Calculated properties

| compound | space group | method | result |
|---|---|---|---|
| TaNb2Mo9 | Immm | DFT (r2SCAN) | mean density of states in a window of roughly ±0.4 eV centred on EF 0.492 states/eV per atom; arithmetic mean of the Voigt and Reuss shear moduli 109.5 GPa; Hill Young's modulus EH 287.0 GPa; ΔE_mix vs. Fm-3m NbMo3 and Fm-3m TaMo3 -0.101 meV/atom; Poisson's ratio from the Hill-averaged bulk and shear moduli 0.310; longitudinal acoustic velocity (polycrystalline average) 6.138 km s⁻¹ |
| Pt2CoAl3 | P4/mmm | rSCAN | mean density of states in a window of roughly ±0.4 eV centred on EF 0.431 states/eV per atom |
| Ag2CoAu9 | C2/m | optB86b-vdW | mean density of states in a window of roughly ±0.4 eV centred on EF 0.522 states/eV per atom; spin polarization around the Fermi energy -45.13 %; maximum local spin moment 1.759 μ_B |
| BaLi2Ga | R-3m | WC | mean density of states in a window of roughly ±0.4 eV centred on EF 0.703 states/eV per atom |